Calculated properties

copper gallium telluride (CuGaTe2) (R3m, No. 160) by r²SCAN+SOC (remark: The undoped crystal's own electrons and holes change the coefficient by 10 μV/K or more up to 10²⁰ per cm³ at 300 K, up to 10²¹ at 600 K and up to 10²¹ at 900 K, and the second set's often at heavier doping and lower temperature too. Those values, of which some even have their sign reversed, hang on the overlap, and on giving electrons and holes the same relaxation time. r2SCAN can close a real gap. HSE06 gives these bands no gap) -> undoped electrical conductivity over relaxation time along the a axis at 300 K 36 ×10¹⁸ per Ω m s, undoped electrical conductivity over relaxation time along the a axis at 600 K 42 ×10¹⁸ per Ω m s, undoped electrical conductivity over relaxation time along the a axis at 900 K 50 ×10¹⁸ per Ω m s, c-axis electrical conductivity per relaxation time σ/τ of the undoped material at 300 K 30 ×10¹⁸ per Ω m s, c-axis electrical conductivity per relaxation time σ/τ of the undoped material at 600 K 32 ×10¹⁸ per Ω m s, c-axis electrical conductivity per relaxation time σ/τ of the undoped material at 900 K 36 ×10¹⁸ per Ω m s
Ag2BeGeSe4 (I-4) by HSE06+SOC -> intrinsic conductivity per unit relaxation time (σ/τ) at T = 900 K 0.00019 ×10¹⁸ per Ω m s
cesium cerium copper sulfide (CsCeCuS3) (Cmcm, No. 63) by r²SCAN+SOC (remark: The undoped crystal's own electrons and holes change the coefficient by 10 μV/K or more up to 10¹⁸ per cm³ at 600 K and up to 10¹⁹ at 900 K, and the second set's often at heavier doping and lower temperature too. Those values hang on the gap, and on giving electrons and holes the same relaxation time. r2SCAN usually makes a gap too narrow) -> undoped electrical conductivity over relaxation time along the a axis at 600 K 0.021 ×10¹⁸ per Ω m s, undoped electrical conductivity over relaxation time along the a axis at 900 K 0.34 ×10¹⁸ per Ω m s, ratio of b-axis electrical conductivity to relaxation time at 600 K without doping 0.0045 ×10¹⁸ per Ω m s, ratio of b-axis electrical conductivity to relaxation time at 900 K without doping 0.046 ×10¹⁸ per Ω m s
rock-salt SnSe (Fm-3m) by HSE06+SOC -> intrinsic conductivity per unit relaxation time (σ/τ) at T = 300 K 0.31 ×10¹⁸ per Ω m s, intrinsic conductivity per unit relaxation time (σ/τ) at T = 600 K 3.9 ×10¹⁸ per Ω m s, intrinsic conductivity per unit relaxation time (σ/τ) at T = 900 K 11 ×10¹⁸ per Ω m s
barium yttrium gallium telluride (Ba2YGaTe5) (Cmc21, No. 36) by HSE06+SOC -> intrinsic conductivity per unit relaxation time (σ/τ) at T = 600 K 0.0012 ×10¹⁸ per Ω m s, intrinsic conductivity per unit relaxation time (σ/τ) at T = 900 K 0.032 ×10¹⁸ per Ω m s
DyAsS (Pnma, No. 62) by r²SCAN+SOC (remark: The undoped crystal's own electrons and holes change the coefficient by 10 μV/K or more up to 10¹⁹ per cm³ at 300 K, up to 10¹⁹ at 600 K and up to 10²⁰ at 900 K, and the second set's often at heavier doping and lower temperature too. Those values, of which some even have their sign reversed, hang on the gap, and on giving electrons and holes the same relaxation time. r2SCAN usually makes a gap too narrow. In the DFT code and without spin-orbit coupling, HSE06 gives these bands a gap of 0.03 eV) -> intrinsic conductivity per unit relaxation time (σ/τ) at T = 300 K 2.2 ×10¹⁸ per Ω m s, intrinsic conductivity per unit relaxation time (σ/τ) at T = 600 K 8.9 ×10¹⁸ per Ω m s, intrinsic conductivity per unit relaxation time (σ/τ) at T = 900 K 16 ×10¹⁸ per Ω m s
WC-type NbN by r²SCAN+SOC (remark: The undoped crystal's own electrons and holes change the coefficient by 10 μV/K or more up to 10²⁰ per cm³ at 300 K, up to 10²¹ at 600 K and up to 10²¹ at 900 K, and the second set's often at heavier doping and lower temperature too. Those values hang on the overlap, and on giving electrons and holes the same relaxation time. r2SCAN can close a real gap. HSE06 gives these bands no gap) -> intrinsic conductivity per unit relaxation time (σ/τ) at T = 300 K 32 ×10¹⁸ per Ω m s, intrinsic conductivity per unit relaxation time (σ/τ) at T = 600 K 35 ×10¹⁸ per Ω m s, intrinsic conductivity per unit relaxation time (σ/τ) at T = 900 K 41 ×10¹⁸ per Ω m s
strontium magnesium phosphide (Sr2MgP2) (Cmc21, No. 36) by r²SCAN+SOC -> undoped electrical conductivity over relaxation time along the a axis at 900 K 0.00046 ×10¹⁸ per Ω m s, ratio of b-axis electrical conductivity to relaxation time at 900 K without doping 0.00012 ×10¹⁸ per Ω m s, c-axis electrical conductivity per relaxation time σ/τ of the undoped material at 900 K 0.00014 ×10¹⁸ per Ω m s
HgZnTe2 (Pmn21) by r²SCAN+SOC (remark: The undoped crystal's own electrons and holes change the coefficient by 10 μV/K or more up to 10¹⁸ per cm³ at 600 K and up to 10¹⁹ at 900 K, and the second set's often at heavier doping and lower temperature too. Those values, of which some even have their sign reversed, hang on the gap, and on giving electrons and holes the same relaxation time. r2SCAN usually makes a gap too narrow. HSE06 gives these bands a gap of 0.72 eV) -> undoped electrical conductivity over relaxation time along the a axis at 300 K 0.0016 ×10¹⁸ per Ω m s, undoped electrical conductivity over relaxation time along the a axis at 600 K 0.11 ×10¹⁸ per Ω m s, undoped electrical conductivity over relaxation time along the a axis at 900 K 0.51 ×10¹⁸ per Ω m s, ratio of b-axis electrical conductivity to relaxation time at 300 K without doping 0.0010 ×10¹⁸ per Ω m s, ratio of b-axis electrical conductivity to relaxation time at 600 K without doping 0.075 ×10¹⁸ per Ω m s, ratio of b-axis electrical conductivity to relaxation time at 900 K without doping 0.39 ×10¹⁸ per Ω m s
CuYOSe (P4/nmm, No. 129) by r²SCAN+SOC -> undoped electrical conductivity over relaxation time along the a axis at 900 K 0.00018 ×10¹⁸ per Ω m s, c-axis electrical conductivity per relaxation time σ/τ of the undoped material at 900 K 7.8e-05 ×10¹⁸ per Ω m s
tantalum sulfide (TaS5) (P21/m, No. 11) by HSE06+SOC -> undoped σ/τ along the least conducting axis at 300 K 11 ×10¹⁸ per Ω m s, undoped σ/τ along the least conducting axis at 600 K 11 ×10¹⁸ per Ω m s, undoped σ/τ along the least conducting axis at 900 K 11 ×10¹⁸ per Ω m s
Ag6Te2Se (C2/m, No. 12) by HSE06+SOC -> undoped σ/τ along the least conducting axis at 300 K 0.18 ×10¹⁸ per Ω m s, undoped σ/τ along the least conducting axis at 600 K 0.68 ×10¹⁸ per Ω m s, undoped σ/τ along the least conducting axis at 900 K 1.5 ×10¹⁸ per Ω m s
delafossite GaCuO2 (R-3m, No. 166) by r²SCAN+SOC (remark: The undoped crystal's own electrons and holes change the coefficient by 10 μV/K or more up to 10¹⁸ per cm³ at 900 K, and the second set's often at heavier doping and lower temperature too. Those values hang on the gap, and on giving electrons and holes the same relaxation time. r2SCAN usually makes a gap too narrow. HSE06 gives these bands a gap of 2.43 eV) -> intrinsic conductivity per unit relaxation time (σ/τ) at T = 900 K 0.0072 ×10¹⁸ per Ω m s
iridium silicide (Ir4Si5) (P21/m, No. 11) by HSE06+SOC -> intrinsic conductivity per unit relaxation time (σ/τ) at T = 300 K 280 ×10¹⁸ per Ω m s, intrinsic conductivity per unit relaxation time (σ/τ) at T = 600 K 280 ×10¹⁸ per Ω m s, intrinsic conductivity per unit relaxation time (σ/τ) at T = 900 K 280 ×10¹⁸ per Ω m s
Zn4InAs3 (R-3m) by r²SCAN+SOC (remark: The undoped crystal's own electrons and holes change the coefficient by 10 μV/K or more up to 10²¹ per cm³ at 300 K, up to 10²¹ at 600 K and up to 10²¹ at 900 K, and the second set's often at heavier doping and lower temperature too. Those values, of which some even have their sign reversed, hang on the overlap, and on giving electrons and holes the same relaxation time. r2SCAN can close a real gap. HSE06 gives these bands no gap) -> undoped electrical conductivity over relaxation time along the a axis at 300 K 86 ×10¹⁸ per Ω m s, undoped electrical conductivity over relaxation time along the a axis at 600 K 88 ×10¹⁸ per Ω m s, undoped electrical conductivity over relaxation time along the a axis at 900 K 91 ×10¹⁸ per Ω m s, c-axis electrical conductivity per relaxation time σ/τ of the undoped material at 300 K 180 ×10¹⁸ per Ω m s, c-axis electrical conductivity per relaxation time σ/τ of the undoped material at 600 K 180 ×10¹⁸ per Ω m s, c-axis electrical conductivity per relaxation time σ/τ of the undoped material at 900 K 180 ×10¹⁸ per Ω m s
barium silver bismuth selenide (BaAgBiSe3) (P21/m, No. 11) by r²SCAN+SOC (remark: The undoped crystal's own electrons and holes change the coefficient by 10 μV/K or more up to 10¹⁸ per cm³ at 600 K and up to 10¹⁹ at 900 K, and the second set's often at heavier doping and lower temperature too. Those values, of which some even have their sign reversed, hang on the gap, and on giving electrons and holes the same relaxation time. r2SCAN usually makes a gap too narrow. HSE06 gives these bands a gap of 1.00 eV) -> intrinsic conductivity per unit relaxation time (σ/τ) at T = 600 K 0.021 ×10¹⁸ per Ω m s, intrinsic conductivity per unit relaxation time (σ/τ) at T = 900 K 0.24 ×10¹⁸ per Ω m s